r2SCAN run on CuCaSr [C2/m] finished: resistivity times mean free path along worst axis = 25.6 ×10⁻¹⁶ Ω m²
r2SCAN run on tetragonal CrB [I41/amd] finished: mean linear thermal expansion (1000 K) = 9.9 ppm/K, mean linear thermal expansion (1300 K) = 10.4 ppm/K
r²SCAN+U run on NiSn3P4O16 [Pm] finished: electrons per atom (filled shells, Ni 3d) = 8.1, band centre from the valence band top (filled shells, Ni 3d) = -4.68 eV, electrons per atom (filled shells, Sn 5s) = 1.1, band centre from the valence band top (filled shells, Sn 5s) = -6.36 eV, electrons per atom (filled shells, Sn 5p) = 0.9, band centre from the valence band top (filled shells, Sn 5p) = -7.06 eV
r2SCAN run on Mo5WTa6 [Immm] finished: elastic constant (C11) = 344 GPa, elastic constant (C12) = 170 GPa, elastic constant (C13) = 218 GPa, elastic constant (C22) = 392 GPa, elastic constant (C23) = 170 GPa, elastic constant (C33) = 345 GPa
r²SCAN+rVV10 run on Tm3Sb [P42/n] (remark: 4f levels left out) finished: computed band gap = 0.0 eV
r2SCAN run on K2MoAs2O9 [P21/c] finished: elastic constant (C44) = 10.4 GPa, elastic constant (C55) = 31.7 GPa, elastic constant (C66) = 12.2 GPa, elastic constant (C15) = 2.2 GPa, elastic constant (C25) = -0.6 GPa, elastic constant (C35) = 21.0 GPa
r²SCAN+rVV10 run on GeBi2Te4 [R3m] (remark: doubtful) finished: electron effective mass = 0.19 electron masses
r²SCAN+U run on MoNb9O25(100) surface [C2], O-terminated, with Nb, O (out of NbO), half a plane of O, Nb (out of NbO), O, O and O beneath finished: work function = 3.7 eV
r2SCAN run on Ca20Ge9Si3O44 [P1] finished: mean Bader charge (Ca) = 1.62 e, mean Bader charge (Ge) = 2.39 e, mean Bader charge (Si) = 3.30 e, mean Bader charge (O) = -1.45 e
r2SCAN run on AuGeSi [Pmm2] finished: colour CIELAB (L*) = 73, colour CIELAB (a*) = 2, colour CIELAB (b*) = 1, colour CIELAB (C*) = 2
r2SCAN run on Ga2Pd2ScBa [P-3m1], on the lattice of BaYPd2Ga2 finished: mean distance to the nearest neighbour = 2.840 Å, mean distance from the Sc site to its 12 nearest neighbours = 2.948 Å
r2SCAN run on AuPd8Ca3 [R3m] finished: shear modulus = 38.9 GPa, Young's modulus = 104 GPa, Poisson ratio = 0.34, density = 8.90 g/cm³, hydrostatic bulk modulus = 109 GPa, universal anisotropy index = 0.30